[r²SCAN+U] LiVO2 (#12): maximum magnetic moment on an individual atom = 1.48 Bohr magnetons, magnetic polarization J = 0.00 T, energy change from FM to the most stable non-FM ordering = -57 meV per magnetic atom
[HSE06] Cs4MnFe3O8 (#81): maximum magnetic moment on an individual atom = 3.73 Bohr magnetons, magnetic polarization J = 0.04 T, energy change from FM to the most stable non-FM ordering = -246 meV per magnetic atom